Computed values

When LaPd$_{4}$Bi$_{4}$ intermetallic (I4/m, no. 87) is calculated with r2SCAN+rVV10, the bulk modulus is 68 GPa.

We ran r²SCAN on Cu$_{2}$InBSe$_{4}$ (I$\bar{4}$, no. 82) and found that its mean Bader charge (Cu) is 0.41 e, its mean Bader charge (In) is 1.11 e, its mean Bader charge (B) is 0.79 e and its mean Bader charge (Se) is -0.68 e.

When Hg3SSe2 (P3m1) (on the lattice of Cd3SSe2) is calculated with MACE-MPA-0 (machine-learned potential), the lowest optical phonon at the zone centre (negative if imaginary) is 14.18 cm⁻¹.

We ran r²SCAN on the hafnium tin boride Hf$_{2}$SnB (R$\bar{3}$m, no. 166) and found that its states at the Fermi level per eV per atom of its element (Hf 5d) is 0.34, its states at the Fermi level per eV per atom of its element (Sn 5s) is 0.017, its states at the Fermi level per eV per atom of its element (Sn 5p) is 0.17 and its states at the Fermi level per eV per atom of its element (B 2p) is 0.055.

We ran r2SCAN+rVV10 on zinc fluoborate (Zn(BF$_{4}$)$_{2}$) (C2/m, no. 12) and found that its gap slope with pressure is 49.5 meV/GPa, its calculated gap slope with log volume is -0.77 eV, its calculated least direct gap slope with log volume is -0.77 eV and its hydrostatic bulk modulus is 15.6 GPa.

We ran r2SCAN+rVV10 with HSE06 band edges on Ca$_{4}$P$_{2}$O(001) grown on lead sulfide (100) and found that its valence offset (film less substrate) is -0.727 eV.

When the (110) surface plane of Sc$_{5}$Si$_{2}$Te (I4/mcm, no. 140) (terminated by half a layer of Sc$_{2}$Te$_{2}$, with 2 Sc beneath) is calculated with r²SCAN, the work function is 3.20 eV.

When Zr3Ti2 (C2/c) is calculated with r²SCAN, the width of hyperbolic range is 0.00 eV and the mean interband ε2 from 800 to 2500 nm is 53.